Calculated properties

K4CuO2Br2 (Ibam) by r2SCAN+rVV10 -> ρ 2.95 g cm⁻³, energy relative to competing phases 72 meV per atom, cohesive energy (E$_{coh}$) 3.33 eV atom⁻¹